| crystal | symmetry | theory | remark | magnetic moment [μB/formula unit] |
|---|---|---|---|---|
| CdMnVO4 | Cmcm, orthorhombic | r²SCAN | another spin order may be lower | 4.00 |
| PtWO4 | P42/m, tetragonal | r2SCAN+U | - | 0.00 |